Simulation summary

| Compound | Space group | System | Theory | Remark | Enthalpy of solution from the pure element [eV] |
|---|---|---|---|---|---|
| ScRh$_6$P$_4$ | P$\bar{6}$ | yttrium dissolved at low concentration | r2SCAN | it replaces Sc; with a chemical potential of -2.75 eV for the replaced atom | -3.09 |
| ordered TiGe$_{0.25}$Si$_{1.75}$ | P$\bar{1}$ | ruthenium dissolved at low concentration | r2SCAN | it replaces Si; with a chemical potential of -0.05 eV for the replaced atom | -0.05 |
| tetragonal Fe2B | I4/mcm | dilute As solute | r2SCAN | it replaces B; with a chemical potential of -0.73 eV for the replaced atom | 1.62 |
| YNiGa$_2$ | Cmcm | aluminum dissolved at low concentration | r2SCAN | it replaces Ga; with a chemical potential of -0.81 eV for the replaced atom | -0.78 |
| D019 Fe3Sn | P63/mmc | dilute Ni solute | r2SCAN | it replaces Fe; with a chemical potential of 0.0 eV for the replaced atom | -0.17 |
| 413 MAX phase AlTi$_4$N$_3$ | - | sulfur dissolved at low concentration | r2SCAN | it replaces N; with a chemical potential of -3.5 eV for the replaced atom | -0.29 |
| CsCl-type RuSi | - | chromium dissolved at low concentration | r2SCAN | it replaces Si; with a chemical potential of -1.3 eV for the replaced atom | -0.76 |